First-principles data

Crystal & Symmetry & Case & Theory & Lowest optical phonon frequency at Γ (imaginary shown as negative) [cm⁻¹] \\
\hline
BaSrAl4S4Se4 & C222 & at 4 GPa & r²SCAN & 31.28 \\